Computed values

| Compound | Space group | Case | Functional | Result |
|---|---|---|---|---|
| V3W4Mo4 | C2/m | - | r²SCAN | interband ε2 (0.5 eV) 85; interband ε2 (0.75 eV) 47; interband ε2 (1 eV) 44; interband ε2 (1.25 eV) 39; interband ε2 (1.5 eV) 33; interband ε2 (2 eV) 25 |
| tetragonal Y$_5$ScAg$_4$ | P4/mmm | - | r²SCAN | energy of formation -0.2 eV/atom |
| (La$_x$Dy$_{1-x}$)$_2$O$_3$ (x = 0.75) | Ia$\bar{3}$ | disordered solid solution | r²SCAN | volume 17 Å³/atom |
| Co2Si3 | P-3m1 | (11-20) surface, no spin | r²SCAN | surface energy 1.4 J/m2 |
| zincblende Si$_{0.5}$Ge$_{0.5}$ | F$\bar{4}$3m | ($\mathrm{F_{i}}$–$\mathrm{O_{i}}$) defect complex, atomically ordered alloy | HSE06 | metastable transition level above valence band (+1/0) 0.66 eV; metastable transition level below conduction band (+1/0) 0.43 eV; metastable transition level above valence band (0/-1) 0.20 eV; metastable transition level below conduction band (0/-1) 0.90 eV |
| monoclinic NiSc$_6$Se$_5$ | C2/m | - | r²SCAN | resistivity times mean free path along worst axis 85.6 ×10⁻¹⁶ Ω m² |
| Rh2IrAu | P4/mmm | - | r²SCAN | plasma frequency 6.66 eV; rms Fermi velocity 5.45 ×10⁵ m/s; resistivity times mean free path 6.37 ×10⁻¹⁶ Ω m²; lowest plasma frequency 5.82 eV; highest plasma frequency 7.04 eV; resistivity times mean free path along best axis 5.60 ×10⁻¹⁶ Ω m² |
| CuBi2 | C2/m | - | r²SCAN+rVV10 | width of hyperbolic range 0.00 eV; mean interband ε2 from 800 to 2500 nm 57 |
| Ag4Hg | Immm | - | PBEsol | lowest optical phonon at the zone centre (negative if imaginary) 47.96 cm⁻¹ |
| RbMg2In2Cl7 | C2/m | - | r²SCAN+rVV10 | field gradient Vzz (Rb) 0.55 ×10²¹ V/m²; field gradient's asymmetry (Rb) 0.25; quadrupole coupling size (Rb) 1.76 MHz; highest NQR line (Rb) 0.889 MHz; field gradient Vzz (Mg) -0.30 ×10²¹ V/m²; field gradient's asymmetry (Mg) 0.03 |
| Ga4BP4Sb | R3m | - | LDA | density of states within about 0.2 eV of the Fermi level 0.116 states/eV per atom |
| tetragonal Ca$_2$ScInO | P4/mmm | - | r²SCAN | permittivity at 633 nm (ε1) 1.0; permittivity at 633 nm (ε2) 19 |
| L21 InAg2Nd | - | - | r²SCAN | interband ε2 (0.5 eV) 21; interband ε2 (0.75 eV) 29; interband ε2 (1 eV) 24; interband ε2 (1.25 eV) 19; interband ε2 (1.5 eV) 17; interband ε2 (2 eV) 23 |
| Mn1 Mo2 Pt4 V1 | Cmmm | - | PBEsol | bulk modulus 271 GPa |
| tetragonal AgCuCdSiS$_4$ | I$\bar{4}$ | - | r²SCAN | elastic constant (C16) -1.0 GPa |
| tetragonal Rb$_5$O$_2$Cl | I4/mcm | - | r²SCAN+rVV10 | electrons per atom (filled shells, Rb 4p) 6.0; band centre from the valence band top (filled shells, Rb 4p) -11.30 eV; electrons per atom (filled shells, O 2p) 5.4; band centre from the valence band top (filled shells, O 2p) -0.35 eV; electrons per atom (filled shells, Cl 3p) 5.8; band centre from the valence band top (filled shells, Cl 3p) -4.28 eV |
| orthorhombic Mg$_2$WO$_5$ | Cmcm | hole-type charge carriers | r²SCAN + SOC | highest power factor over relaxation time (600 K) 21 ×10¹⁰ W/(m K² s); highest power factor over relaxation time (900 K) 31 ×10¹⁰ W/(m K² s) |
| cubic ordered In$_{0.25}$Al$_{0.75}$Sb | P$\bar{4}$3m | point defect $\mathrm{C_{Sb}}$ | HSE06 | transition level above valence band (0/-1) 0.05 eV; transition level below conduction band (0/-1) 1.46 eV |
| trigonal NaScSnCl$_6$ | P$\bar{3}$1c | - | r²SCAN+rVV10 | quadrupole coupling size (Cl) 15.9 MHz; highest NQR line (Cl) 8.41 MHz |
| tetragonal Cs$_3$Rb$_2$Cl$_3$F$_2$ | I4/mmm | - | r²SCAN+rVV10 shifted to the HSE06 gap | refractive index at 589 nm (across c) 1.55; refractive index at 589 nm (along c) 1.54 |
| diamond-cubic Si | - | interstitial Al diffusion, singly positive | HSE06 | migration barrier (at least along [1 0 -1]) 1.31 eV |
| Sc2AgAu | P4/mmm | - | r²SCAN | permittivity at 633 nm (ε1) -2.9; permittivity at 633 nm (ε2) 6.1 |
| trigonal HfSSe | P3m1 | under 2 GPa pressure | GW (G0W0@r²SCAN) | calculated smallest direct gap 1.995 eV |
| orthorhombic Sr$_2$MgP$_2$ | Cmc2$_1$ | - | r²SCAN+rVV10 | bulk modulus 49 GPa |
| tetragonal La$_2$MnAuC | P4/mmm | - | r²SCAN | interband ε2 (0.5 eV) 44; interband ε2 (0.75 eV) 29; interband ε2 (1 eV) 32; interband ε2 (1.25 eV) 22; interband ε2 (1.5 eV) 19; interband ε2 (2 eV) 14 |
| Co2 In1 Pr1 | Pmma | - | r²SCAN | volume 20 Å³/atom |
| AgMgGe22O46 | P-1 | - | r²SCAN | energy of formation -1.8 eV/atom |
| tetragonal SrTaIr$_2$Al | I$\bar{4}$m2 | - | HSEsol | density of states within about 0.4 eV of the Fermi level 0.547 states/eV per atom |
| hexagonal SrIn$_2$P$_2$ | P6$_3$/mmc | - | ensemble Monte Carlo (on r²SCAN's valleys corrected by HSE06) | mean velocity of electrons over their first 50 nm at 100 kV/cm 2.59 10⁷ cm/s; drift velocity of electrons at 100 kV/cm 0.76 10⁷ cm/s |
| monoclinic Ba$_2$Ni$_2$ClF$_7$ | P2$_1$/m | - | r²SCAN+U | shear modulus 31.8 GPa; Young's modulus 82.6 GPa; Poisson ratio 0.30; density 5.00 g/cm³; hydrostatic bulk modulus 66.6 GPa; universal anisotropy index 0.41 |
| I-42d AgAlS2(101) on Ima2 Sr2In2O5(100) | - | - | r²SCAN+rVV10 with HSE06 band edges | valence offset (film less substrate) -0.52 eV; conduction offset (film less substrate) 0.38 eV |
| trigonal Cu$_2$FeAlO$_4$ (11$\bar{2}$0) | P$\bar{3}$m1 | 5.6 Å thick | HSE06 | largest spin moment on one atom 4.110 μB |